First-principles data

PBEsol+DMFT gives Ag1 Cu2 Ni3 (P3m1, no. 156) an electronic heat capacity coefficient γ of 46.452 mJ/(mol K²).
PBEsol+DMFT gives ordered TaW$_{0.8}$Mo$_{0.2}$ (P4/mmm, no. 123) an electronic heat capacity coefficient γ of 3.694 mJ/(mol K²).
PBEsol+DMFT predicts that ordered MoS$_{1.5}$Se$_{0.5}$ (Pm, no. 6) has an electronic heat capacity coefficient γ of 1.026 mJ/(mol K²).
PBEsol+DMFT gives a film with its surfaces parallel to the (100) planes of Ge1 Sb1 V1 (slab thickness of about 7 Å, indexed in the ordered cell, V atoms nearest the surface replaced with Ta) an electronic heat capacity coefficient γ of 7.404 mJ/(mol K²).
PBEsol+DMFT predicts that L12 TiCo$_{3}$ (-0.75% axial strain in the [111] direction) has an electronic heat capacity coefficient γ of 21.360 mJ/(mol K²).
PBEsol+DMFT predicts that Mg2LiNi (P4/mmm) (on the lattice of Mg2PdNi) has an electronic heat capacity coefficient γ of 4.660 mJ/(mol K²).
PBEsol+DMFT predicts that Ti3Os (Immm) has an electronic heat capacity coefficient γ of 12.648 mJ/(mol K²).
PBEsol+DMFT gives Heusler TiCo$_{2}$Ga (+1.5% isotropic strain within the (001) plane) an electronic heat capacity coefficient γ of 20.036 mJ/(mol K²).
PBEsol+DMFT predicts that Co4 Ni1 Rh3 (Pm, no. 6) has an electronic heat capacity coefficient γ of 81.28 mJ/(mol K²).
PBEsol+DMFT predicts that Ba1 Co2 Si1 (P6$_{3}$/mmc, no. 194) ((0001) in-plane biaxial strain of -3.6%, no out-of-plane cell relaxation) has an electronic heat capacity coefficient γ of 15.332 mJ/(mol K²).
PBEsol+DMFT predicts that Co3Ga2Ge2 (Immm) has an electronic heat capacity coefficient γ of 9.128 mJ/(mol K²).
PBEsol+DMFT predicts that bcc vanadium (V) has an electronic heat capacity coefficient γ of 5.309 mJ/(mol K²). In the lab, it shows a Sommerfeld coefficient of 9.26 mJ/(mol K²) (low-temperature calorimetry).